Computed values

With r2SCAN+rVV10, we obtain for UHCl6 in P-1 a cell volume of 207.3 Å³, a number of formula units Z of 1 and a volume per atom of 25.91 Å³.